Calculated properties

Within r2SCAN meta-GGA, tetragonal Na4Mg3CdZn4Al4S16 (I-4, tetragonal) is found to have a misfit strain for the best symmetry-preserving match to InP(001) of 0.6 %, a smallest commensurate supercell area on InP(001) with strain ≤ 2% of 70 Å², an epitaxial strain on InP(001) (best simple symmetry-preserving lattice match) of 0.6 % and a misfit strain for the best simple lattice match to InP(001) of 0.6 %.